Computed values

trigonal HfZrS4 (P-3m1) by HSE06+D3(BJ) -> calculated band gap 1.6 eV
hexagonal Mg3AlO2 (P63/mmc) by r2SCAN meta-GGA -> calculated band gap 0.0 eV
triclinic Ca2Mg(PO4)2·2H2O (P-1) by GW (G0W0 from r2SCAN) -> calculated band gap 9.0 eV
monoclinic Zn2F3I (Cm) by DD-RSH-CAM -> calculated band gap 6.5 eV
monoclinic Er(SeO3)F (P21/c) by HSE06 hybrid DFT (remark: 4f levels left out) -> calculated band gap 5.9 eV
triclinic AmZr7O16 (P1) by r2SCAN meta-GGA -> calculated band gap 1.1 eV
trigonal Pb4Si3C (P3m1) by HSE12 -> calculated band gap 0.0 eV
tetragonal Pb2NiF6 (I4/mmm) by r2SCAN+U -> calculated band gap 4.3 eV
monoclinic PbGe (C2/m), 2 GPa by AM05 -> calculated band gap 0.0 eV
Ca3GaO (Pm-3m), +1.6% biaxial strain in the (001) plane, other dimensions held by HSEsol -> calculated band gap 0.0 eV
cubic Ca6Sn2NF (Fm-3m) by GW (G0W0 from r2SCAN) -> calculated band gap 0.9 eV
triclinic LuBi7Zn16V8O48 (P1) by HSEsol -> calculated band gap 4.2 eV
trigonal In4SeS (P-3m1) by DFT-LDA -> calculated band gap 0.0 eV
orthorhombic SrSO4 (Cmcm) by r2SCAN meta-GGA -> calculated band gap 6.6 eV
trigonal TlGaSiF6 (P3m1) by HSE06 hybrid DFT -> calculated band gap 5.7 eV
MoWRu6Ge8 (R3) by r2SCAN meta-GGA -> calculated band gap 0.0 eV
monoclinic Na2LaSbS4 (C2) by HSE06 hybrid DFT -> calculated band gap 2.0 eV
tetragonal CS2 (P42/mnm), +1.5% (001) biaxial strain by mBEEF -> calculated band gap 3.6 eV
monoclinic TbErCl6 (C2) by HSE06 hybrid DFT (remark: 4f levels left out) -> calculated band gap 6.0 eV
monoclinic Li2Sc2SiS6 (Cc) by HSE06 hybrid DFT -> calculated band gap 3.7 eV
K2SrCd2S4 (C2/m) by HSE06 hybrid DFT -> calculated band gap 2.6 eV
hexagonal Nd3CuSnS7 (P63) by HSE06 hybrid DFT (remark: 4f levels left out) -> calculated band gap 2.8 eV
monoclinic Cs2U3TaO12 (C2/m) by HSE06 hybrid DFT -> calculated band gap 2.9 eV
γ-MgH2 (Pbcn) by HSE06 hybrid DFT -> calculated band gap 4.7 eV